Computed values

Ca2Fe3RuGe4 (space group P1) was studied in DFT (r2SCAN), where its shear modulus G equals 53 GPa and its modulus of elasticity equals 134 GPa. V2CrPd9 (space group P4/mmm) was studied in DFT (r2SCAN), where its shear modulus G equals 70.8 GPa, its modulus of elasticity equals 187 GPa, its Poisson ratio equals 0.32, its calculated density equals 10.5 g/cc, its hydrostatic bulk modulus equals 174 GPa and its universal elastic anisotropy (A_U) equals 1.2. Within DFT (r2SCAN), ilmenite-type CuVO3 (space group R-3) is found to have a shear modulus G of 38 GPa and a modulus of elasticity of 106 GPa. Within DFT (r2SCAN), Y2Pt3Al5 (space group Cmc21) is found to have a shear modulus G of 49 GPa and a modulus of elasticity of 130 GPa. BaAgCuS2 (space group Cmme) was studied in DFT (r2SCAN), where its shear modulus G equals 16.9 GPa, its modulus of elasticity equals 46.1 GPa, its Poisson ratio equals 0.36, its calculated density equals 5.62 g/cc, its hydrostatic bulk modulus equals 53.5 GPa and its universal elastic anisotropy (A_U) equals 5.8. Within r²SCAN+rVV10, Sc6SnSb5 (space group C2/m) is found to have a shear modulus G of 34.1 GPa, a modulus of elasticity of 88.2 GPa, a Poisson ratio of 0.29, a calculated density of 5.48 g/cc, a hydrostatic bulk modulus of 71.4 GPa and a universal elastic anisotropy (A_U) of 2.1. Mn3Pd7 (space group C2/m) was studied in DFT (r2SCAN), where its shear modulus G equals 57 GPa and its modulus of elasticity equals 153 GPa. cubic CsCaBr3 was studied in r²SCAN+rVV10, where its shear modulus G equals 13.7 GPa, its modulus of elasticity equals 34.7 GPa, its Poisson ratio equals 0.26, its calculated density equals 3.79 g/cc, its hydrostatic bulk modulus equals 24.4 GPa and its universal elastic anisotropy (A_U) equals 0.93. In experiments on CsCaBr3 (Pm-3m), the density is 3.72 g/cm³ (Eu2+-doped). Ti2ZnGa (space group P4/mmm) was studied in DFT (r2SCAN), where its shear modulus G equals 72 GPa. TmTa2Fe9 (space group R-3m) was studied in DFT (r2SCAN), where its shear modulus G equals 97 GPa and its modulus of elasticity equals 245 GPa. Within DFT (r2SCAN), Li5Lu3HfPt12Be49Zn2 (space group Pmm2) is found to have a shear modulus G of 128 GPa and a modulus of elasticity of 298 GPa. Within DFT (r2SCAN), MgPt5Al2 (space group I4/mmm) is found to have a shear modulus G of 78.6 GPa, a modulus of elasticity of 208 GPa, a Poisson ratio of 0.32, a calculated density of 14.8 g/cc, a hydrostatic bulk modulus of 197 GPa and a universal elastic anisotropy (A_U) of 0.35. CaYSn2 (space group Amm2) was studied in DFT (r2SCAN), where its shear modulus G equals 32.8 GPa, its modulus of elasticity equals 82.2 GPa, its Poisson ratio equals 0.25, its calculated density equals 5.31 g/cc, its hydrostatic bulk modulus equals 55.5 GPa and its universal elastic anisotropy (A_U) equals 0.83. Within DFT (r2SCAN), La2CuTiS5 (space group Cmc21) is found to have a shear modulus G of 42.2 GPa, a modulus of elasticity of 108 GPa, a Poisson ratio of 0.28, a calculated density of 4.91 g/cc, a hydrostatic bulk modulus of 79.0 GPa and a universal elastic anisotropy (A_U) of 0.23. Within r²SCAN+rVV10, Ca2LaZn (space group I4/mmm) is found to have a shear modulus G of 18 GPa and a modulus of elasticity of 44 GPa. C7H7NO3 (space group P-1) was studied in r²SCAN+rVV10, where its shear modulus G equals 5.4 GPa, its modulus of elasticity equals 14.3 GPa, its Poisson ratio equals 0.31, its calculated density equals 1.50 g/cc, its hydrostatic bulk modulus equals 11.8 GPa and its universal elastic anisotropy (A_U) equals 5.9. Within DFT (r2SCAN), CuAu2 (space group I4/mmm) is found to have a shear modulus G of 27.1 GPa, a modulus of elasticity of 76.8 GPa, a Poisson ratio of 0.42, a calculated density of 16.3 g/cc, a hydrostatic bulk modulus of 152 GPa and a universal elastic anisotropy (A_U) of 1.0. Within DFT (r2SCAN), LaRh2Si2 (space group P4/nmm) is found to have a shear modulus G of 56.8 GPa, a modulus of elasticity of 151 GPa, a Poisson ratio of 0.33, a calculated density of 7.59 g/cc, a hydrostatic bulk modulus of 151 GPa and a universal elastic anisotropy (A_U) of 0.13. CuCoTe2 (space group P-3m1) was studied in DFT (r2SCAN), where its shear modulus G equals 33.2 GPa and its modulus of elasticity equals 87.5 GPa. Within DFT (r2SCAN), RbAu4In2 (space group I4/mcm) is found to have a shear modulus G of 19.6 GPa, a modulus of elasticity of 53.5 GPa, a Poisson ratio of 0.36, a calculated density of 11 g/cc, a hydrostatic bulk modulus of 57.4 GPa and a universal elastic anisotropy (A_U) of 1.1. Within r²SCAN+U, Ba5V5O14 (space group C2) is found to have a shear modulus G of 50.0 GPa, a modulus of elasticity of 129 GPa, a Poisson ratio of 0.29, a calculated density of 5.57 g/cc, a hydrostatic bulk modulus of 104 GPa and a universal elastic anisotropy (A_U) of 0.33. Within DFT (r2SCAN), Li2SrBr4 (space group Imma) is found to have a shear modulus G of 8 GPa and a modulus of elasticity of 22 GPa. Within DFT (r2SCAN), HfCoAl (space group P-62m) is found to have a shear modulus G of 78.2 GPa, a modulus of elasticity of 200 GPa, a Poisson ratio of 0.28, a calculated density of 9.55 g/cc, a hydrostatic bulk modulus of 149 GPa and a universal elastic anisotropy (A_U) of 0.80. Within DFT (r2SCAN), Mg6AgSn (space group P4/mmm) is found to have a shear modulus G of 25.1 GPa, a modulus of elasticity of 64.3 GPa, a Poisson ratio of 0.28, a calculated density of 3.67 g/cc, a hydrostatic bulk modulus of 49.0 GPa and a universal elastic anisotropy (A_U) of 0.04.